| crystal | symmetry | functional | result |
|---|---|---|---|
| Ca4SbS2 | Cmcm | HSE06 | calculated min. direct gap 0.90 eV; calculated SOC-corrected band gap 0.71 eV |
| niobium diantimonide | No. 12 | r²SCAN | mean Bader effective charge QB of Nb 0.94 e; mean Bader effective charge QB of Sb -0.47 e |
| W3Se2S14 | No. 1 | r²SCAN+D4 | formation energy per atom -0.37 eV atom⁻¹ |
| Fe2B7 | No. 55 | r²SCAN | unscreened free-electron (Drude) plasma energy 1.43 eV; unscreened plasma energy (minimum over polarisation directions) 1.00 eV; solar absorptance at zero transmittance 51 %; fraction of daylight transmitted by a 10-nm-thick film 26 %; hyperbolic window width 0.00 eV; mean imaginary part of the interband dielectric function from 800 to 2500 nm 28 |